Computed values

- YCo2NiGa4 (R-3m): r2SCAN shortest Co–Ga bond length 2.45 Å, shortest Ni–Ga bond length 2.45 Å, shortest Y–Ga bond length 2.96 Å
- Cd3SeS2 (Fdd2): r²SCAN+rVV10 shortest Cd–S bond length 2.53 Å, shortest Cd–Se bond length 2.63 Å
- C4H9CaCl2N3O11 (P-1): r²SCAN+rVV10 shortest Ca–O bond length 2.31 Å
- FePdTe4 (P2/m): r²SCAN+rVV10 shortest Fe–Te bond length 2.64 Å, shortest Pd–Te bond length 2.70 Å